Calculated properties

alpha-barium metaborate / DFT (r2SCAN) / static dielectric constant: 6.9 [observed: BaB2O4 (β, R3c): static permittivity 6.7 (in the basal plane, constant stress)]
InHf3F15 (No. 167) / DFT (r2SCAN) / static dielectric constant: 8.7
trirutile-type Al2TeO6 / DFT (r2SCAN) / static dielectric constant: 9.7